Calculated properties

Formula  Symmetry  Functional  Result
CsInThCl₆  P3̄1c  r²SCAN+rVV10  unit-cell volume (Z = 2) 689.4 Å³; volume per atom 38.30 Å³
Zr2AuZn3  R-3m  PET-OMat-S (machine-learned potential)  unit cell volume (hexagonal axes) 316.1 Å³; number of formula units Z 3; volume per atom 17.56 Å³
In3Se2S  Cm  PET-OMAD-S+D3(BJ) (machine-learned potential)  unit cell volume (Z = 4) 634.6 Å³
InGaNSb  Pmm2  MS2  unit-cell volume 82.24 Å³; number of formula units Z 1